First-principles data

r²SCAN run on RhPt8Al2 [C2/m] finished: volume of the unit cell (22 atoms) = 325.8 Å³, volume per atom = 14.81 Å³
r2SCAN+rVV10 run on ThNbRh [P4/nmm] finished: volume of the unit cell = 128.3 Å³, number of atoms in the cell = 6, volume per atom = 21.39 Å³
r²SCAN run on Li5Sn [P6/mmm] finished: volume of the unit cell (Z = 1) = 109.3 Å³
PET-OMat-S+D3(BJ) (machine-learned potential) run on P1 Rh1 Zr1 [F-43m] finished: volume of the unit cell = 207.4 Å³, number of formula units Z = 4, volume per atom = 17.28 Å³
MACE-MPA-0 (machine-learned potential) run on Al1 Au1 Ca1 Mg1 [C2/m] finished: volume of the unit cell (Z = 4) = 354.6 Å³
PET-OMat-S (machine-learned potential) run on C1 Mo1 N1 Nb1 [P-6m2] finished: volume of the unit cell = 87.28 Å³, number of formula units Z = 2
RPBE run on La2 S5 Zr1 [Pnma] finished: volume of the unit cell = 733.4 Å³, number of formula units Z = 4
r2SCAN+rVV10 run on LiVP4O12·6H2O [P-1] finished: volume of the unit cell = 375.1 Å³, number of formula units Z = 1
GGA-PBEsol run on N3 Nb1 Ti1 Zr1 [P3m1] finished: volume of the unit cell (6 atoms) = 62.95 Å³
r2SCAN+rVV10 run on B1 Li2 Na1 O8 P2 [P-1] finished: volume of the unit cell (28 atoms) = 289.0 Å³
r2SCAN+rVV10 run on InS [Pnnm] finished: volume of the unit cell (8 atoms) = 189.2 Å³, volume per atom = 23.65 Å³
LDA run on Re1 S1 Se1 [R3m] finished: volume of the unit cell (hexagonal axes, 9 atoms) = 161.3 Å³
GGA-PBE run on Hf1 O8 Ti1 Zr2 [I-42m] finished: volume of the unit cell (24 atoms) = 269.1 Å³
r²SCAN run on Cs2LiPSe4 [Fddd] finished: volume of the unit cell = 2204 Å³, number of formula units Z = 8
GGA-PBE run on CaCd3C4O12 [P-1] finished: volume of the unit cell = 251.0 Å³, number of formula units Z = 1
r²SCAN run on Hf3 N4 Zr1 [Pm-3m] finished: volume of the unit cell = 93.44 Å³, number of formula units Z = 1
HSE06 run on Ag1 Ru1 V1 Zn1 [F-43m] finished: volume of the unit cell (16 atoms) = 235.7 Å³, volume per atom = 14.73 Å³
PET-MAD-S 1.6 (machine-learned potential) run on F3 Sn1 [Fm-3m] finished: volume of the unit cell = 669.1 Å³, number of atoms in the cell = 32, volume per atom = 20.91 Å³
GGA-PBE run on TiHfCN [P4/mmm] finished: volume of the unit cell = 44.23 Å³, number of atoms in the cell = 4
r²SCAN run on high tridymite (SiO2) finished: volume of the unit cell = 202.7 Å³, number of formula units Z = 4, volume per atom = 16.89 Å³
PET-OMat-S (machine-learned potential) run on C5 Si3 [P-43m] finished: volume of the unit cell = 74.19 Å³, number of atoms in the cell = 8, volume per atom = 9.274 Å³
PET-OMat-S (machine-learned potential) run on La3 Pb4 Ru4 Si4 Y1 [Cm] finished: volume of the unit cell = 716.5 Å³, number of atoms in the cell = 32
GGA-PBEsol run on Mg1 Na1 Sb1 [P4/nmm] finished: volume of the unit cell (Z = 2) = 162.2 Å³
PET-OMat-S (machine-learned potential) run on LiScNiSi [F-43m] finished: volume of the unit cell = 212.0 Å³, number of formula units Z = 4